First-principles data

We ran r2SCAN+rVV10 on non-crystalline (In2O3)0.504(Al2O3)0.265(ZrO2)0.23 (remark: a learned potential made the glass; this method failed its lab check; its conductivities tend to be low) and found that its thermal conductivity (Allen-Feldman, 600 K) is 0.958 W/m·K.

When Ta4CdRh11 (space group #123) (pair arrangement: intermediate) is calculated with TM (remark: doubtful: it includes the strain energy of another functional's geometry), the pair interaction energy (negative = attractive) is 0.039 eV.

When monolayer GeSe on Pd(110) is calculated with r2SCAN+rVV10 with HSE06 band edges (remark: the sheet didn't stay whole; this method failed a lab check: a barrier's change between two contacts, against spectra), the electron Schottky barrier is 1.355 eV and the hole Schottky barrier is 0.515 eV.

We ran r2SCAN+rVV10 on the P4/nmm SnO(001)/P4/nmm BaHfN2(001) interface and found that its ideal work of separation (W_sep) is 0.374 J m⁻², its shortest nearest-neighbour distance across the interface is 3.76 Å and its interfacial dipole is 1.91 eV.

We ran r2SCAN+rVV10 on C16H10O2S (space group P-1) and found that its [01−1] hole mass is 2.7 m_0 and its effective mass of holes in a direction inclined at 11° to [011] is 11 m_0.

We ran DFT (r2SCAN) on Sr4NF5 (space group #71) and found that its K/G is 1.95, its compressional wave velocity is 4.96 km/s, its speed of sound (transverse waves) is 2.74 km/s, its average elastic wave velocity vm is 3.05 km/s, its Debye characteristic temperature is 345 K and its lower limit of lattice thermal conductivity is 0.84 W/m·K.

We ran r2SCAN+rVV10 on amorphous Si81N19 at 2.289 g/cm³ (remark: a learned potential made the glass; this method failed its lab check; its conductivities tend to be low) and found that its κAF(300 K) is 0.748 W/m·K and its thermal diffusivity a (T = 300 K) is 0.445 mm²/s.

When BaAu2P2 (space group #139) is calculated with WC, the theoretical band gap Eg is 0.00 eV.

When Sr2SiSe4 (space group Pnma) is calculated with r2SCAN+rVV10, the effective mass of holes in the b direction is 1.1 m_0, the effective hole mass along the crystallographic c axis is 1.1 m_0 and the hole mass along the a-axis is 5.6 m_0.

We ran HSE06+D3 on As-site Sn in AsOF (space group #33) (site fraction 1/8) and found that its theoretical widest DOS gap near the Fermi level EF is 2.852 eV, its theoretical occupied-unoccupied gap is 1.838 eV, its net μ_spin per cell is 1 Bohr magnetons and its largest single-site spin moment (m_max) is 0.439 Bohr magnetons.

When MgBe2SeS2 (space group #9) (uniaxial strain ε = +1.2% along [001]) is calculated with PBEsol+D3(BJ), the theoretical band gap Eg is 2.93 eV.

We ran hybrid DFT (HSE06) on Na3TeF (space group Pm-3m) (-2.4% biaxial strain in the (001) plane) and found that its lowest q = 0 optical phonon frequency ν_opt (minus sign if imaginary) is 110.6 cm⁻¹.